We ran PET-MAD-S 1.6+D3(BJ) (machine-learned potential) on antifluorite dirubidium sulfide (No. 225) and found that its unit-cell volume is 455.6 Å³ and its number of atoms in the cell is 12.
We ran r2SCAN on Y6AgS4 (Cmcm) and found that its unit-cell volume is 1021 Å³, its number of formula units Z is 4 and its volume per atom is 23.20 Å³.